compound & space group & theory & paramagnetic Curie–Weiss temperature [K] \\
\hline
cubic Na6PdF8 & Fm-3m & r2SCAN & -8.3 \\
trigonal CoPd2O6 & P-31m & r2SCAN+U+rVV10 & -12 \\